First-principles data

ZrRh [Pnma] by r2SCAN+SOC -> DOS within ~0.2 eV of EF 0.480 states/eV per atom
CdSbP [C2], +0.5% uniaxial strain along [100] by HSE06 -> frequency of the lowest Γ-point optical mode (negative values denote imaginary frequencies) 50.75 cm-1
PdNiAuIn [Pmmm] by r²SCAN -> frequency of the lowest Γ-point optical mode (negative values denote imaginary frequencies) 85.84 cm-1
Tl2Fe(SeO3)2 [C2/m] by r2SCAN+U+rVV10 -> hull distance 72 meV/atom, volumetric mass density 6.89 g/cm3, energy of formation including the spin-orbit interaction -0.997 eV atom⁻¹
TlMoO2F3 [Imma] by r2SCAN+rVV10 -> formation energy from the elements -2.4 eV atom⁻¹
BiB2AsO6 [P1], (101) surface by r²SCAN -> specific surface energy 0.5 J/m²
zinc fluorotitanate [R-3], lithium dopant on a zinc site by r2SCAN with HSE06 band edges (remark: further charges may be stable) -> emission bandwidth at 300 K for electron capture by a center of charge 0 0.92 eV
CdTe1−xSex (x = 0.743) [F-43m], random solid solution by HSE06 -> computed fundamental gap including spin–orbit effects 1.26 eV, computed Eg bowing factor 0.55 eV, bowing parameter with spin-orbit coupling 0.63 eV
KSr4(BO3)3 [Ama2] by r²SCAN -> refractive index for light polarized along the a axis 1.706, refractive index nb (E ∥ b) 1.696, refractive index for polarisation parallel to the c-axis 1.732
Zr2WRu5B2 [P4/mbm], Mössbauer hyperfine parameters of 99Ru by r²SCAN -> average Mössbauer isomer shift (IS) referenced to ruthenium metal -0.11 mm/s
TaV2Mo3 [I4/mmm] by r2SCAN+SOC -> DOS within ~0.4 eV of EF 0.800 states/eV per atom
Ti6N5(131) [C2/m] by r²SCAN -> specific surface energy 1.6 J/m²
Ba2FePbO6 [Fm-3m], at p = 6 GPa by r²SCAN (remark: not the ground state) -> DOS within ~0.2 eV of EF 0.119 states/eV per atom, spin polarization ratio near the Fermi energy 77.56 %, maximum site-projected spin moment 3.290 Bohr magnetons
CaFeSi2O6 hedenbergite by r2SCAN+U -> mean local plus induced spin moment per Fe atom 4 Bohr magnetons
amorphous Mg0.7Ga0.3O1.15 on 4H-SiC by r²SCAN (remark: a learned potential made the glass) -> gate dielectric density 3.673 g/cm3, gate dielectric optical permittivity ε_opt 3.050
Cs3TmBi2Se6 [C2/m] by r2SCAN+rVV10 -> effective hole mass along a direction 3° from the a axis 0.62 m0, b-axis hole effective mass 0.67 m0, hole effective mass at 3° from the c* axis 4.6 m0
BiIn2FeO6 [R3] by r²SCAN (remark: not the ground state) -> Debye temperature (elastic) 388.1 K
RbCmW2O8 [C2/c] by r²SCAN -> formation energy from the elements -2.7 eV atom⁻¹
Sc3CoPt2 [Cmmm] by r²SCAN -> mean Bader atomic volume of scandium 10.3 Å³, mean Bader atomic volume of cobalt 19.9 Å³, mean Bader atomic volume of platinum 25.9 Å³
LaCo2 [P6/mmm], (11-20) surface, 3.9 Å film by HISS (remark: doubtful: the cells may be in different spin or electronic states, so their differences needn't come from the stated change) -> DOS within ~0.2 eV of EF 0.211 states/eV per atom, spin polarization ratio near the Fermi energy 92.36 %, maximum site-projected spin moment 1.920 Bohr magnetons
RbCH4 [Pnma] by r2SCAN+rVV10 -> interband contribution to ε2 at 3 eV 0.13, interband contribution to ε2 at 5 eV 0.13
SnNb2O4 [R3m] by r2SCAN+rVV10 -> V/N 15 Å3/atom
Zr5Si2As [I4/mcm] by r²SCAN -> formation energy from the elements -1.0 eV atom⁻¹
FeAlO2(OH)2 [Pmn2_1], temperature: 300 by r2SCAN+rVV10 (remark: without scattering by spins) -> maximum directional lattice thermal conductivity at 300 K from the Boltzmann transport equation with r2SCAN 28.06 W/mK, direction-averaged phonon thermal conductivity of the isotopically pure crystal at 300 K from the Boltzmann transport equation with r2SCAN 18.27 W/mK, aa component of the lattice thermal conductivity tensor at 300 K (BTE with r2SCAN force constants) 28.06 W/mK, b-axis lattice thermal conductivity at 300 K from the Boltzmann transport equation with r2SCAN 5.36 W/mK, lattice contribution to the c-axis thermal conductivity at 300 K from Boltzmann transport theory at the r2SCAN level 21.22 W/mK
C18H4Cl4As4S4 [P-1], +3% uniaxial deformation along [001], cell otherwise fixed by r2SCAN+D3(BJ) -> ⟨dNN⟩ 1.458 Å, shortest C–neighbor distance in the first coordination shell 1.082 Å, longest C–neighbour distance in the first coordination sphere 1.397 Å
Sn2Te3 [Pnma] by r2SCAN+rVV10 -> bulk modulus K 21 GPa
K4BaU3O12 [Im-3m] by r²SCAN -> C11 214 GPa, C12 42.5 GPa, C44 16.7 GPa
AgCuGeSe3 [Cc] by r²SCAN -> C46 -6.5 GPa
CaBiRh2O6 [R3] by HSE06 -> magnitude of the largest Rh magnetic moment within atomic spheres 0.15 Bohr magnetons, magnitude of the largest O magnetic moment within atomic spheres 0.14 Bohr magnetons
NaCu2SiS2F3(101) [P-4] by r²SCAN (remark: perhaps lowered by a distortion) -> specific surface energy 0.4 J/m²
Sr2Cu3O4Cl2 [I4/mmm] by r²SCAN -> effective density of states in the valence band at 300 K 7.4e+19 cm^-3, energy separation to the next valence band of the same spin 0.95 eV, energy distance to the opposite-spin VBM 0.48 eV
LaPtGa2Al(011) [Imm2], outermost layer La, subsurface Al by r²SCAN -> work function 2.5 eV